When trigonal HfZr<sub>3</sub>As<sub>4</sub> (P3m1) is calculated with r2SCAN, the elastic constant (C11) is 187 GPa, the elastic constant (C12) is 88.6 GPa, the elastic constant (C13) is 96.9 GPa, the elastic constant (C33) is 219 GPa, the elastic constant (C44) is 116 GPa and the elastic constant (C14) is 0.0 GPa.
We ran r2SCAN on cubic MnPd<sub>2</sub>Cu (Fm-3m) and found that its colour CIELAB (L*) is 80, its colour CIELAB (a*) is 2, its colour CIELAB (b*) is 8 and its colour CIELAB (C*) is 8.
When Ca3Au7Si2 (P2/m) is calculated with r2SCAN, the states at the Fermi level per eV per atom of its element (Ca 3d) is 0.26, the states at the Fermi level per eV per atom of its element (Au 5d) is 0.073 and the states at the Fermi level per eV per atom of its element (Si 3p) is 0.45.
We ran r2SCAN on orthorhombic WIr<sub>2</sub>Pt (Ama2) and found that its states at the Fermi level per eV per atom of its element (W 5d) is 0.60, its states at the Fermi level per eV per atom of its element (Ir 5d) is 0.63 and its states at the Fermi level per eV per atom of its element (Pt 5d) is 0.48.